First-principles data

At the r²SCAN level, Cu3SeCl2 (Cc, no. 9) shows a resistivity times mean free path along worst axis of 41.7 ×10⁻¹⁶ Ω m².
According to r²SCAN, AlZnON (Pmc2_1, no. 26) has a powder d of 1.62 pm/V, a largest d with pump and harmonic polarised alike of 3.72 pm/V and a Miller ratio of 0.051 pm/V.
According to r²SCAN, PtSrGe2 (R-3m, no. 166) has a mean Bader charge (Sr) of 1.38 e, a mean Bader charge (Pt) of -1.15 e and a mean Bader charge (Ge) of -0.12 e.
At the r2SCAN+DMFT at 600 K level, IrNiO4 (Cmmm, no. 65) shows a magnetic ions' share of the states at the poorer edge of the gap by DMFT, taken as 0 if there is no gap or a wide band sets it of 0.00 %.
According to HSE, MnAg7F12 (P-1, no. 2) has a sizes of the largest moments within atomic spheres (Mn) of 2.58 μB, a sizes of the largest moments within atomic spheres (Ag) of 0.25 μB and a sizes of the largest moments within atomic spheres (F) of 0.10 μB.
At the r²SCAN level, MgTeO3 (Pnma) shows a shear modulus of 37.5 GPa, a Young's modulus of 92.4 GPa, a Poisson ratio of 0.23, a density of 4.85 g/cm³, a hydrostatic bulk modulus of 54.0 GPa and a universal anisotropy index of 0.92.
According to r2SCAN+U, FeZnP2O7 (P-1, no. 2) has an elastic constant (C11) of 129 GPa, an elastic constant (C12) of 108 GPa, an elastic constant (C13) of 75.1 GPa, an elastic constant (C22) of 260 GPa, an elastic constant (C23) of 97.0 GPa and an elastic constant (C33) of 186 GPa.
At the r²SCAN level, Sc3CoRu2Ga3 (P-62m) shows a states at the Fermi level of 0.63 per eV per atom.
At the r²SCAN level, GaNi7As2 (I4/mmm, no. 139) shows an electrons per atom (filled shells, As 4s) of 1.6, a band centre from the Fermi level (filled shells, As 4s) of -12.75 eV, an electrons per atom (filled shells, As 4p) of 3.9 and a band centre from the Fermi level (filled shells, As 4p) of -5.23 eV.
At the r2SCAN+U level, MoNaSi2O6 (C2/c, no. 15) shows a mean Bader charge (Na) of 0.88 e, a mean Bader charge (Mo) of 2.05 e, a mean Bader charge (Si) of 3.31 e and a mean Bader charge (O) of -1.59 e.
At the LAK level, L12-ordered Pt3Cr shows a density of states within about 0.2 eV of the Fermi level of 1.259 states/eV per atom, a mean Fermi velocity of 3.267 10⁵ m/s, a spin polarisation near the Fermi level of 48.98 % and a largest spin moment on one atom of 3.238 μB. As measured, it has an ordered moment of 2.22 μB (for Cr, 300 K, ordered alloy).
At the r2SCAN+rVV10 level, BeBa2P2 (Ibam, no. 72) shows a bulk modulus of 44 GPa.
At the r²SCAN level, MnCoAl12 (Amm2) shows a magnetic moment of 0.00 μB per atom.
According to r²SCAN, SrZrB2O6 (R-3, no. 148) (at 600 K) has a lattice thermal conductivity within one 100 nm grain (a) of 2.5 W/(m K), a lattice thermal conductivity within one 100 nm grain (b) of 2.5 W/(m K) and a lattice thermal conductivity within one 100 nm grain (c) of 1.5 W/(m K).
According to GGA-PBEsol, SnLa2PbO6 (R3, no. 146) has a bulk modulus of 96 GPa.
According to HSE, Rb2SeO4 (Pnma, no. 62) has an electronic permittivity of 2.39, a refractive index of 1.55, a birefringence of 0.009, a reflectance below the gap of 0.046 and an electronic polarisability of 10.0 Å³ per formula unit. In the lab, it shows a refractive index of 1.5582 (at 589 nm, greatest principal value, 298 K).